Within PBE0, the C_O–F_O complex in beta-Ga₂O₃ (remark: C_O–F_O(+6) may not be converged; C_O–F_O(+5) may not be converged) is found to have an E(6+/5+) - E_VBM of 0.85 eV.

The point defect Pb_Al in low-cristobalite AlPO₄ in No. 20 (1 of 4 replaced) was studied in r2SCAN (remark: doubtful), where its substitutional energy equals 7.03 eV.

Within HSE06, SrAlSiN₃ in No. 4 is found to have a calculated E_gap of 4.61 eV.

Within r2SCAN+D3(BJ)-ATM, AgAlS₂ in No. 166 is found to have a static k value of 9.4.

Au2CdSiTe4 in I-42m was studied in r2SCAN, where its mean atomic volume equals 30.9 Å³ per atom.

Within r2SCAN, YMnSi2 in P21/m is found to have a fractional change in magnetic moment per fractional change in volume of 1.53 and a bulk modulus of elasticity of 98.3 GPa.

Zr₂TiNb in No. 225 was studied in r2SCAN + spin-orbit coupling, where its orbital moment μL of Ti for spins parallel to the a axis equals -0.023 Bohr magnetons and its orbital moment μL of Nb for spins parallel to the a axis equals -0.031 Bohr magnetons.

Pd₉Bi₂Sb in No. 123 was studied in r2SCAN, where its electronic density of states at the Fermi level N(EF) equals 0.94 per eV per atom.

La2PdZn3Ga4 in P-4m2 was studied in r2SCAN, where its ε′(633 nm) equals -6.1 and its imaginary part of the relative permittivity at 633 nm equals 23.

Within r2SCAN, Co₀.₄₅Fe₀.₂₉B₀.₀₉P₀.₁₇ amorphous alloy (remark: a learned potential made the glass; this method failed its lab check) is found to have a phonon thermal conductivity at room temperature of 0.83 W/(m K).

K2InP2S7 in C2/m was studied in r2SCAN+rVV10, where its shortest P–S bond length equals 1.98 Å, its shortest In–S bond length equals 2.56 Å and its shortest K–S bond length equals 3.20 Å.

Cs3AlGe2O7 in C2/c was studied in r2SCAN, where its hole effective mass at 16° from the a* axis equals 9.7 mₑ and its mh* (∥ b) equals 25 mₑ.

Within PBEsol + spin-orbit coupling, LaRh2Sn2 in P4/nmm is found to have a room-temperature resistivity of 48.0 μΩ cm.

CaRu₄Sn₆ in No. 121 was studied in r2SCAN, where its CIELAB lightness L* equals 72, its CIELAB red-green coordinate a* equals -1, its CIELAB b* (+ yellow, − blue) equals -6 and its CIELAB chroma C* equals 6.

Ca₃Cr₂Si₃O₁₂ garnet was studied in PBE+U, where its site-resolved spin magnetic moment of Cr equals 2.48 Bohr magnetons.

The point defect Si_N in CdCN₂ in No. 166 (in equilibrium with the competing phases the host would decompose into) was studied in r2SCAN with HSE06 band edges, where its E_form (EF at midgap) equals 6.83 eV.

Within an optimally tuned hybrid (PBE-based), RbBaNbO₄ in No. 19 is found to have a tuned short-range exact-exchange admixture of 25.2 % and a spatial spread of the Wannier orbital on which the hybrid functional is tuned of 1.29 Å².

MoCo₂ in No. 63 was studied in MACE-MPA-0 (machine-learned potential) (remark: without LO-TO splitting), where its highest Γ-point phonon frequency equals 207 cm^-1.

Within HSE06, ordered In₀.₂₅Al₀.₇₅P₀.₇₅Sb₀.₂₅ in No. 156 is found to have a lowest optical phonon frequency at Γ (imaginary shown as negative) of 51.44 cm^-1.

Within r2SCAN+rVV10 with HSE06 band edges, a hexagonal YSi₂(10-10) contact on tetragonal AlGaAs₂(001) [zincblende (100)] (remark: this method failed a lab check: a barrier's change between two metals on one substrate) is found to have an electron barrier height of 1.44 eV and a hole barrier height of 0.310 eV.

CB electrons in YBiO₄ in No. 13 was studied in r2SCAN + spin-orbit coupling, where its thermopower at room temperature for a doping level of 1e+18 cm⁻³ equals -381 μV/K, its thermopower at room temperature for a doping level of 1e+19 cm⁻³ equals -193 μV/K and its thermopower at room temperature for a doping level of 1e+20 cm⁻³ equals -61 μV/K.

BaAu2Te2 in Pnma was studied in r2SCAN+rVV10, where its mh* (∥ b) equals 0.22 mₑ, its hole effective mass along the a axis equals 1.3 mₑ and its hole effective mass along the c axis equals 2.0 mₑ.

CsInMo₂O₈ in No. 164 was studied in r2SCAN, where its absolute value of the nuclear quadrupole coupling constant of indium equals 27.6 MHz, its highest ν_NQR(In) equals 4.60 MHz, its electric field gradient Vzz at Mo equals 2.05 ×10²¹ V/m², its quadrupole asymmetry parameter for molybdenum equals 0.00, its absolute value of the nuclear quadrupole coupling constant of molybdenum equals 1.09 MHz and its highest ν_NQR(Mo) equals 0.327 MHz.

VCr₂Ga in No. 40 was studied in r2SCAN, where its absolute value of the nuclear quadrupole coupling constant of gallium equals 8.52 MHz and its highest ν_NQR(Ga) equals 4.34 MHz.